crystal & symmetry & functional & K0 [GPa] \\
\hline
monoclinic AlGa3N3Sb & Cm & DFT-PBEsol & 49 \\